When Y3Zn2In4 (C2/m) is calculated with r2SCAN meta-GGA, the colour CIELAB (L*) is 76, the colour CIELAB (a*) is -2, the colour CIELAB (b*) is -2 and the colour CIELAB (C*) is 2.

When SnSbSe₃ (R3m) is calculated with r2SCAN+rVV10, the colour CIELAB (L*) is 76, the colour CIELAB (a*) is -1, the colour CIELAB (b*) is 0.00 and the colour CIELAB (C*) is 1.

We ran r2SCAN meta-GGA on FeCoGe₄ (Cmmm) and found that its colour CIELAB (L*) is 74, its colour CIELAB (a*) is 0.00, its colour CIELAB (b*) is -4 and its colour CIELAB (C*) is 4.

We ran r2SCAN+rVV10 on NaAg₅Br₈ (I4̄) and found that its colour CIELAB (L*) is 31, its colour CIELAB (a*) is -7, its colour CIELAB (b*) is -6 and its colour CIELAB (C*) is 9.

We ran r2SCAN meta-GGA on Ag₅Pb₂O₆ (P3̄1m) and found that its colour CIELAB (L*) is 58, its colour CIELAB (a*) is -4, its colour CIELAB (b*) is 2 and its colour CIELAB (C*) is 5.

We ran r2SCAN meta-GGA on Sr₂MgPt₃Al₄ (P4̄m2) and found that its colour CIELAB (L*) is 85, its colour CIELAB (a*) is 0.00, its colour CIELAB (b*) is 9 and its colour CIELAB (C*) is 9.

When Y2Al2Ge (Cmcm) is calculated with r2SCAN meta-GGA, the colour CIELAB (L*) is 74, the colour CIELAB (a*) is -2, the colour CIELAB (b*) is 0.00 and the colour CIELAB (C*) is 2.

We ran r2SCAN meta-GGA on CuNbS₃ (Cmcm) and found that its colour CIELAB (L*) is 72, its colour CIELAB (a*) is -1, its colour CIELAB (b*) is -1 and its colour CIELAB (C*) is 1.

When Zr₂CoCu (P4/mmm) is calculated with r2SCAN meta-GGA, the colour CIELAB (L*) is 72, the colour CIELAB (a*) is 3, the colour CIELAB (b*) is 3 and the colour CIELAB (C*) is 5.

We ran r2SCAN meta-GGA on LaPd₃O₄ (Pm3̄n) and found that its colour CIELAB (L*) is 63, its colour CIELAB (a*) is -1, its colour CIELAB (b*) is -4 and its colour CIELAB (C*) is 4.

When MgSn₄ (I4/mmm) is calculated with r2SCAN meta-GGA, the colour CIELAB (L*) is 84, the colour CIELAB (a*) is -6, the colour CIELAB (b*) is 3 and the colour CIELAB (C*) is 7.

We ran r2SCAN meta-GGA on LaNiPdGa (P-6m2) and found that its colour CIELAB (L*) is 79, its colour CIELAB (a*) is -5, its colour CIELAB (b*) is 7 and its colour CIELAB (C*) is 9.

When HfNi3Zn9 (C2/m) is calculated with r2SCAN meta-GGA, the colour CIELAB (L*) is 79, the colour CIELAB (a*) is 2, the colour CIELAB (b*) is 3 and the colour CIELAB (C*) is 4.

When Sc4Mg5Ni2 (P2/m) is calculated with r2SCAN meta-GGA, the colour CIELAB (L*) is 78, the colour CIELAB (a*) is 1, the colour CIELAB (b*) is 2 and the colour CIELAB (C*) is 2.

We ran r2SCAN meta-GGA on Ta4C2N (R-3m) and found that its colour CIELAB (L*) is 78, its colour CIELAB (a*) is -1, its colour CIELAB (b*) is 3 and its colour CIELAB (C*) is 3.

We ran r2SCAN meta-GGA on Ta₂V₃Ge (P6₃/mmc) and found that its colour CIELAB (L*) is 80, its colour CIELAB (a*) is 2, its colour CIELAB (b*) is 2 and its colour CIELAB (C*) is 3.